{"formula": "monoclinic Zr4CO", "sg": "#10", "xc": "DFT-r2SCAN", "density of states within about 0.2 eV of the Fermi level [states/eV per atom]": 0.850, "shear modulus (Hill average) [GPa]": 53.96, "Young's modulus (Hill average) [GPa]": 144.1, "Poisson's ratio (Hill average)": 0.335, "longitudinal speed of sound in a polycrystal [km/s]": 5.777, "transverse speed of sound in a polycrystal [km/s]": 2.877}
{"formula": "La6RhSn2", "sg": "P-62m", "case": "(10-10) surface, 7.3 Å film", "xc": "r²SCAN+D3(BJ)-ATM+SOC", "density of states within about 0.2 eV of the Fermi level [states/eV per atom]": 1.069}
{"formula": "orthorhombic Sr2Cu3O5", "sg": "#65", "xc": "DFT-PBEsol", "density of states within about 0.2 eV of the Fermi level [states/eV per atom]": 0.318}
{"formula": "AuPd2Sn", "sg": "I-4m2", "xc": "HISS+SOC", "density of states within about 0.2 eV of the Fermi level [states/eV per atom]": 0.304, "mean Fermi velocity [10⁵ m/s]": 9.886}
{"formula": "ScZnGaGe", "sg": "Pmmm", "xc": "SCAN", "density of states within about 0.2 eV of the Fermi level [states/eV per atom]": 0.390, "mean Fermi velocity [10⁵ m/s]": 6.847}
{"formula": "ZrAuCd4", "sg": "P6/mmm", "xc": "r²SCAN+SOC", "density of states within about 0.2 eV of the Fermi level [states/eV per atom]": 0.469}
{"formula": "tetragonal LaIr2Al2", "sg": "#139", "case": "on the lattice of LaIr2Ga2", "xc": "r²SCAN+SOC", "density of states within about 0.2 eV of the Fermi level [states/eV per atom]": 0.503}
{"formula": "trigonal InSnSb", "sg": "#156", "case": "+1.5% uniaxial strain along [0001], other dimensions held", "xc": "rev-vdW-DF2", "density of states within about 0.2 eV of the Fermi level [states/eV per atom]": 0.406, "mean Fermi velocity [10⁵ m/s]": 8.256, "energy relative to the unstrained cell [meV/atom]": 1.032, "uniaxial stress, positive in tension [GPa]": 0.668}
{"formula": "orthorhombic LaAuGaAl2", "sg": "#44", "case": "(100) surface plane, 8.6 Å film", "xc": "DFT-PBEsol", "density of states within about 0.2 eV of the Fermi level [states/eV per atom]": 0.611}
{"formula": "cubic V2MoRu", "sg": "#225", "case": "on the lattice of Nb2MoRu", "xc": "DFT-PBEsol", "density of states within about 0.2 eV of the Fermi level [states/eV per atom]": 0.673}
{"formula": "hexagonal Zr6CrSb2", "sg": "#189", "case": "-1.5% uniaxial strain along [1-100], other dimensions held", "xc": "DFT-r2SCAN", "density of states within about 0.2 eV of the Fermi level [states/eV per atom]": 0.823, "energy relative to the unstrained cell [meV/atom]": 2.534, "uniaxial stress, positive in tension [GPa]": -2.610}
{"formula": "orthorhombic BaEuAg2Cu2Ge4", "sg": "#21", "case": "+2% uniaxial strain along [001]", "xc": "DFT-r2SCAN", "remark": "doubtful", "density of states within about 0.2 eV of the Fermi level [states/eV per atom]": 0.532}
{"formula": "hexagonal AlSe", "sg": "#194", "xc": "HSE06+D3(BJ)", "density of states within about 0.2 eV of the Fermi level [states/eV per atom]": 0.261, "mean Fermi velocity [10⁵ m/s]": 9.553}
{"formula": "tetragonal LaRuVSi2", "sg": "#119", "xc": "DFT-PBEsol", "density of states within about 0.2 eV of the Fermi level [states/eV per atom]": 0.806, "spin polarisation near the Fermi level [%]": 62.72, "shear modulus (Hill average) [GPa]": 40.97, "Young's modulus (Hill average) [GPa]": 111.4, "elastic constant C11 [GPa]": 178.4, "elastic constant C12 [GPa]": 116.4}
{"formula": "tetragonal YVGe", "sg": "#129", "xc": "r²SCAN+D3(BJ)", "density of states within about 0.2 eV of the Fermi level [states/eV per atom]": 0.445, "spin polarisation near the Fermi level [%]": 36.29, "largest spin moment on one atom [μB]": 0.263}
{"formula": "tetragonal BaAuIn3", "sg": "#107", "case": "+2% biaxial strain in the (110) plane", "xc": "MS2", "density of states within about 0.2 eV of the Fermi level [states/eV per atom]": 0.403}
{"formula": "Nb2CoIr", "sg": "Pmn21", "case": "-1.5% biaxial strain in the (010) plane", "xc": "DFT-r2SCAN", "density of states within about 0.2 eV of the Fermi level [states/eV per atom]": 0.617, "energy relative to the unstrained cell [meV/atom]": 1.124, "mean in-plane stress, positive in tension [GPa]": -0.380}
{"formula": "monoclinic AlNi", "sg": "#12", "case": "+3% biaxial strain in the (001) plane, other dimensions held", "xc": "MS-B86bl", "density of states within about 0.2 eV of the Fermi level [states/eV per atom]": 0.432}
{"formula": "Au2Cu3In", "sg": "P-62m", "xc": "DFT-r2SCAN", "density of states within about 0.2 eV of the Fermi level [states/eV per atom]": 0.326, "Drude plasma energy (mean over directions) [eV]": 7.732, "Drude plasma energy (in the basal plane) [eV]": 7.445, "Drude plasma energy (along c) [eV]": 8.277, "resistivity times mean free path, ρλ (mean over directions) [10⁻¹⁶ Ω m²]": 8.895, "resistivity times mean free path, ρλ (in the basal plane) [10⁻¹⁶ Ω m²]": 9.292}
{"formula": "MgZr2Ge", "sg": "P4/mmm", "xc": "DFT-PBEsol", "density of states within about 0.2 eV of the Fermi level [states/eV per atom]": 0.808, "mean Fermi velocity [10⁵ m/s]": 3.855, "shear modulus (Hill average) [GPa]": 46.43, "Young's modulus (Hill average) [GPa]": 120.5, "elastic constant C11 [GPa]": 135.9, "elastic constant C12 [GPa]": 83.19}
{"formula": "trigonal HfZrNi2Au2Al2", "sg": "#156", "xc": "DFT-HSE06", "density of states within about 0.2 eV of the Fermi level [states/eV per atom]": 0.344}
{"formula": "tetragonal MoRhCo6", "sg": "#123", "xc": "DFT-PBEsol", "density of states within about 0.2 eV of the Fermi level [states/eV per atom]": 1.272, "spin polarisation near the Fermi level [%]": -18.17, "largest spin moment on one atom [μB]": 1.290}
{"formula": "hexagonal Ir2B3", "sg": "#194", "xc": "DFT-HSE06", "density of states within about 0.2 eV of the Fermi level [states/eV per atom]": 0.179}
{"formula": "hexagonal FeB4", "sg": "#194", "xc": "DFT-HSE06", "density of states within about 0.2 eV of the Fermi level [states/eV per atom]": 0.104, "spin polarisation near the Fermi level [%]": 6.02, "largest spin moment on one atom [μB]": 2.248}